Computed values

ZnBa2Si2O7 (C2/c), manganese-on-zinc substitution (MnZn)
functional: r2SCAN with HSE06 band edges
remark: further charges may be stable
emission linewidth at 300 K for electron capture by the +1 charge state: 0.87 eV

MnLa2BaO6 (Cmcm)
functional: r2SCAN+U
signed distance to the hull of all other phases (positive above): 45 meV per atom